First-principles data

At the ensemble Monte Carlo (on r²SCAN's valleys corrected by HSE06, with an input set by hand) level, LiHg2GaS4 [I-42m] (bands: hse06, direction: fastest, kelvin: 300, field: 100, length: 50, screening: 0.0675) (remark: with an input chosen by hand) shows a maximum drift velocity of electrons of 1.66 10⁷ cm/s, a drift velocity of electrons at 100 kV/cm of 1.38 10⁷ cm/s and a mean velocity of electrons over their first 50 nm at 100 kV/cm of 2.21 10⁷ cm/s.